First-principles data

δ-NiIn; DFT (r2SCAN); elastic constant (C11) 169 GPa; elastic constant (C12) 121 GPa; elastic constant (C44) 70.3 GPa
Y2Co2Sn2C (C2/m); DFT (r2SCAN); elastic constant (C11) 144 GPa; elastic constant (C12) 92.8 GPa; elastic constant (C13) 69.4 GPa; elastic constant (C22) 195 GPa; elastic constant (C23) 75.6 GPa; elastic constant (C33) 147 GPa